zirconium silver boride (ZrAgB) (P-3m1, No. 164) | r2SCAN meta-GGA | Zr-site V_zz: 4.67 ×10²¹ V/m² | η_Q(Zr): 0.00 | Zr NQCC (absolute value): 19.9 MHz | max. NQR freq. (Zr): 5.96 MHz | Ag-site V_zz: 1.20 ×10²¹ V/m² | η_Q(Ag): 0.00
intermetallic SrCu4In2 (I4/mcm, No. 140) | r2SCAN meta-GGA | Sr-site V_zz: 7.92 ×10²¹ V/m² | η_Q(Sr): 0.00 | Sr NQCC (absolute value): 58.4 MHz | max. NQR freq. (Sr): 9.73 MHz | Cu-site V_zz: -2.78 ×10²¹ V/m² | η_Q(Cu): 0.36
cobalt manganese silicide (Co2MnSi) (P4/mmm, No. 123) | r2SCAN meta-GGA | Co-site V_zz: 3.17 ×10²¹ V/m² | η_Q(Co): 0.84 | Co NQCC (absolute value): 32.2 MHz | max. NQR freq. (Co): 6.38 MHz | Mn-site V_zz: -3.87 ×10²¹ V/m² | η_Q(Mn): 0.00
intermetallic Ni6PdPt5 (Immm, No. 71) | r2SCAN meta-GGA | Pd-site V_zz: 2.22 ×10²¹ V/m² | η_Q(Pd): 0.24 | Pd NQCC (absolute value): 35.4 MHz | max. NQR freq. (Pd): 10.5 MHz
CuNiGeS4 (Imma) | r2SCAN meta-GGA | Cu-site V_zz: 0.86 ×10²¹ V/m² | η_Q(Cu): 0.61 | Cu NQCC (absolute value): 4.60 MHz | max. NQR freq. (Cu): 2.44 MHz | Ni-site V_zz: -0.85 ×10²¹ V/m² | η_Q(Ni): 0.84
intermetallic CaAg4In2Ga (R-3m, No. 166) | r2SCAN meta-GGA | Ca-site V_zz: -0.03 ×10²¹ V/m² | In-site V_zz: 10.9 ×10²¹ V/m² | η_Q(In): 0.00 | In NQCC (absolute value): 204 MHz | max. NQR freq. (In): 34.1 MHz | Ga-site V_zz: 1.00 ×10²¹ V/m²
intermetallic LaY3Pd2 (Pmc2_1, No. 26) | r2SCAN meta-GGA | La-site V_zz: 6.39 ×10²¹ V/m² | η_Q(La): 0.62 | La NQCC (absolute value): 31.8 MHz | max. NQR freq. (La): 6.55 MHz
lanthanum gallium silicide (La3GaSi3) (Imm2, No. 44) | r2SCAN meta-GGA | Ga-site V_zz: -2.62 ×10²¹ V/m² | η_Q(Ga): 0.29 | Ga NQCC (absolute value): 10.8 MHz | max. NQR freq. (Ga): 5.50 MHz
intermetallic BaAgGa2Al (I-4m2, No. 119) | r2SCAN meta-GGA | Ba-site V_zz: 3.11 ×10²¹ V/m² | η_Q(Ba): 0.00 | Ba NQCC (absolute value): 17.7 MHz | max. NQR freq. (Ba): 8.87 MHz | Ag-site V_zz: -1.75 ×10²¹ V/m² | η_Q(Ag): 0.00
Eu2(CN2)Cl2 (C2/m) | r2SCAN meta-GGA | N-site V_zz: 1.34 ×10²¹ V/m² | η_Q(N): 0.02 | N NQCC (absolute value): 0.664 MHz | max. NQR freq. (N): 0.502 MHz | Cl-site V_zz: 1.02 ×10²¹ V/m² | η_Q(Cl): 0.16
rubidium strontium thorium selenide (Rb2SrThSe4) (P2/m, No. 10) | r²SCAN+rVV10 | Sr-site V_zz: 2.92 ×10²¹ V/m² | η_Q(Sr): 0.32 | Sr NQCC (absolute value): 21.6 MHz | max. NQR freq. (Sr): 3.56 MHz | Th-site V_zz: 17.2 ×10²¹ V/m² | η_Q(Th): 0.94
intermetallic NbMoRu (P4/nmm, No. 129) | r2SCAN meta-GGA | Nb-site V_zz: 1.18 ×10²¹ V/m² | η_Q(Nb): 0.00 | Nb NQCC (absolute value): 9.17 MHz | max. NQR freq. (Nb): 1.53 MHz | Mo-site V_zz: 2.94 ×10²¹ V/m² | η_Q(Mo): 0.00
IO6Sr3 (R-3, No. 148) | r2SCAN meta-GGA | Sr-site V_zz: -4.78 ×10²¹ V/m² | η_Q(Sr): 0.95 | Sr NQCC (absolute value): 35.3 MHz | max. NQR freq. (Sr): 5.43 MHz
intermetallic MgAgAu (Imm2, No. 44) | r2SCAN meta-GGA | Mg-site V_zz: 0.28 ×10²¹ V/m² | Mg NQCC (absolute value): 1.35 MHz | max. NQR freq. (Mg): 0.401 MHz | Ag-site V_zz: -3.32 ×10²¹ V/m² | η_Q(Ag): 0.21
rubidium lithium copper chloride (Rb2LiCuCl4) (Fddd, No. 70) | r²SCAN+rVV10 | Cl-site V_zz: 5.43 ×10²¹ V/m² | η_Q(Cl): 0.61 | Cl NQCC (absolute value): 10.7 MHz | max. NQR freq. (Cl): 5.68 MHz
Cs6ZnCoO5 (Cm) | r²SCAN+U+rVV10 | Zn-site V_zz: 20.0 ×10²¹ V/m² | η_Q(Zn): 0.12 | Zn NQCC (absolute value): 58.9 MHz | max. NQR freq. (Zn): 17.6 MHz | Co-site V_zz: 4.96 ×10²¹ V/m² | η_Q(Co): 0.77
scandium niobium silicide (Sc2Nb3Si4) (Pnma, No. 62) | r2SCAN meta-GGA | Sc-site V_zz: -1.24 ×10²¹ V/m² | η_Q(Sc): 0.59 | Sc NQCC (absolute value): 6.62 MHz | max. NQR freq. (Sc): 1.37 MHz
double perovskite Ba2O6ReZn | r2SCAN meta-GGA | Ba-site V_zz: -2.47 ×10²¹ V/m² | η_Q(Ba): 0.00 | Ba NQCC (absolute value): 14.1 MHz | max. NQR freq. (Ba): 7.04 MHz | Zn-site V_zz: -0.22 ×10²¹ V/m² | η_Q(Zn): 0.00
intermetallic BaRh2In2 (C2/m, No. 12) | r2SCAN meta-GGA | Ba-site V_zz: -10.8 ×10²¹ V/m² | η_Q(Ba): 0.50 | Ba NQCC (absolute value): 61.4 MHz | max. NQR freq. (Ba): 31.9 MHz | Rh-site V_zz: -3.70 ×10²¹ V/m² | η_Q(Rh): 0.72
CuAuBi (P-3m1) | r²SCAN+rVV10 | Cu-site V_zz: 1.92 ×10²¹ V/m² | η_Q(Cu): 0.00 | Cu NQCC (absolute value): 10.2 MHz | max. NQR freq. (Cu): 5.12 MHz | Bi-site V_zz: -9.99 ×10²¹ V/m² | η_Q(Bi): 0.00
C11H10BF2IN2 (P-1) | r²SCAN+rVV10 | B-site V_zz: 0.22 ×10²¹ V/m² | η_Q(B): 0.91 | B NQCC (absolute value): 0.217 MHz | max. NQR freq. (B): 0.123 MHz | I-site V_zz: 110 ×10²¹ V/m² | η_Q(I): 0.04
Ru5Ga4Ge (P4/mmm) | r2SCAN meta-GGA | Ge-site V_zz: -0.81 ×10²¹ V/m² | η_Q(Ge): 0.00 | Ge NQCC (absolute value): 3.82 MHz | max. NQR freq. (Ge): 0.636 MHz
GeKNO (Pca2_1, No. 29) | r2SCAN meta-GGA | N-site V_zz: -7.28 ×10²¹ V/m² | η_Q(N): 0.07 | N NQCC (absolute value): 3.60 MHz | max. NQR freq. (N): 2.76 MHz
radium scandium iridium oxide (Ra2ScIrO6) (Fm-3m, No. 225) | r2SCAN meta-GGA | Ra-site V_zz: 0.00 ×10²¹ V/m² | Sc-site V_zz: 0.00 ×10²¹ V/m² | Ir-site V_zz: 0.00 ×10²¹ V/m² | O-site V_zz: 8.73 ×10²¹ V/m² | η_Q(O): 0.00 | O NQCC (absolute value): 5.40 MHz